{"compound": "NiSnF4", "space_group": "C2", "method": "r2SCAN+U+rVV10", "magnitude of the spin contribution to the nickel magnetic moment in the presence of SOC [Bohr magnetons]": 1.73}
{"compound": "OsNaO₃", "space_group": "#62", "system": "absolute temperature 600 K", "method": "r2SCAN", "intragrain lattice thermal conductivity along a for a grain size of 100 nm [W/m·K]": 4.0, "intragranular κ_lat along the b axis (grain size 100 nm) [W/m·K]": 3.9, "κ_L along c in a single 100 nm grain [W/m·K]": 4.0}